Calculated properties

With DFT-r2SCAN, we obtain for LaPaPt2Ge2 (P-3m1, #164) a Fermi-level DOS projected onto La 5d orbitals (per eV per La atom) of 0.34, a Fermi-level DOS projected onto La 4f orbitals (per eV per La atom) of 0.034, a Fermi-level DOS projected onto Pa 6d orbitals (per eV per Pa atom) of 0.51, a Fermi-level DOS projected onto Pa 5f orbitals (per eV per Pa atom) of 0.65, a Fermi-level DOS projected onto Pt 5d orbitals (per eV per Pt atom) of 0.065 and a Fermi-level DOS projected onto Ge 4s orbitals (per eV per Ge atom) of 0.004.

Calculations on CrRuSb6 (C2/m, #12) with r2SCAN+rVV10 yield a Fermi-level DOS projected onto Cr 3d orbitals (per eV per Cr atom) of 0.48, a Fermi-level DOS projected onto Ru 4d orbitals (per eV per Ru atom) of 0.90, a Fermi-level DOS projected onto Sb 5s orbitals (per eV per Sb atom) of 0.012 and a Fermi-level DOS projected onto Sb 5p orbitals (per eV per Sb atom) of 0.43.

Calculations on ZrNb4Ir5 (P4/mmm, #123) with DFT-r2SCAN yield a Fermi-level DOS projected onto Zr 4d orbitals (per eV per Zr atom) of 1.04, a Fermi-level DOS projected onto Nb 4d orbitals (per eV per Nb atom) of 0.99 and a Fermi-level DOS projected onto Ir 5d orbitals (per eV per Ir atom) of 0.42.

With DFT-r2SCAN, we obtain for Zr2RhZn (P4/mmm) a Fermi-level DOS projected onto Zr 4d orbitals (per eV per Zr atom) of 0.77, a Fermi-level DOS projected onto Rh 4d orbitals (per eV per Rh atom) of 0.54 and a Fermi-level DOS projected onto Zn 3d orbitals (per eV per Zn atom) of 0.012.

With DFT-r2SCAN, we obtain for Co2NiPd6 (Fmmm, #69) a Fermi-level DOS projected onto Co 3d orbitals (per eV per Co atom) of 1.13, a Fermi-level DOS projected onto Ni 3d orbitals (per eV per Ni atom) of 1.49 and a Fermi-level DOS projected onto Pd 4d orbitals (per eV per Pd atom) of 0.44.

With DFT-r2SCAN, we obtain for La3ScIn2 (Cmmm) a Fermi-level DOS projected onto La 5d orbitals (per eV per La atom) of 0.83, a Fermi-level DOS projected onto La 4f orbitals (per eV per La atom) of 0.10, a Fermi-level DOS projected onto Sc 3d orbitals (per eV per Sc atom) of 1.28, a Fermi-level DOS projected onto In 5s orbitals (per eV per In atom) of 0.019 and a Fermi-level DOS projected onto In 5p orbitals (per eV per In atom) of 0.44.

With DFT-r2SCAN, we obtain for Sc6Ga3Al (P2_1/m, #11) a Fermi-level DOS projected onto Sc 3d orbitals (per eV per Sc atom) of 0.81, a Fermi-level DOS projected onto Ga 4s orbitals (per eV per Ga atom) of 0.013, a Fermi-level DOS projected onto Ga 4p orbitals (per eV per Ga atom) of 0.24 and a Fermi-level DOS projected onto Al 3p orbitals (per eV per Al atom) of 0.19.

Calculations on Sr2EuPtO6 (P21/c) with DFT-r2SCAN yield a Fermi-level DOS projected onto Sr 4d orbitals (per eV per Sr atom) of 0.059, a Fermi-level DOS projected onto Eu 5d orbitals (per eV per Eu atom) of 0.033, a Fermi-level DOS projected onto Eu 4f orbitals (per eV per Eu atom) of 1.05, a Fermi-level DOS projected onto Pt 5d orbitals (per eV per Pt atom) of 1.37 and a Fermi-level DOS projected onto O 2p orbitals (per eV per O atom) of 0.38.

Calculations on BaAu4Ge12 (Im-3, #204) with DFT-r2SCAN yield a Fermi-level DOS projected onto Ba 5d orbitals (per eV per Ba atom) of 0.10, a Fermi-level DOS projected onto Au 5d orbitals (per eV per Au atom) of 0.022, a Fermi-level DOS projected onto Ge 4s orbitals (per eV per Ge atom) of 0.015 and a Fermi-level DOS projected onto Ge 4p orbitals (per eV per Ge atom) of 0.28.

Calculations on Pd13B2 (P-1) with DFT-r2SCAN yield a Fermi-level DOS projected onto Pd 4d orbitals (per eV per Pd atom) of 0.75 and a Fermi-level DOS projected onto B 2p orbitals (per eV per B atom) of 0.074.

Calculations on Ni5RuGa6 (Cmmm) with DFT-r2SCAN yield a Fermi-level DOS projected onto Ni 3d orbitals (per eV per Ni atom) of 0.53, a Fermi-level DOS projected onto Ru 4d orbitals (per eV per Ru atom) of 0.84, a Fermi-level DOS projected onto Ga 4s orbitals (per eV per Ga atom) of 0.038 and a Fermi-level DOS projected onto Ga 4p orbitals (per eV per Ga atom) of 0.21.

Calculations on Y2NiSb2 (P6_3/mmc, #194) with DFT-r2SCAN yield a Fermi-level DOS projected onto Y 4d orbitals (per eV per Y atom) of 0.30, a Fermi-level DOS projected onto Ni 3d orbitals (per eV per Ni atom) of 0.18, a Fermi-level DOS projected onto Sb 5s orbitals (per eV per Sb atom) of 0.001 and a Fermi-level DOS projected onto Sb 5p orbitals (per eV per Sb atom) of 0.058.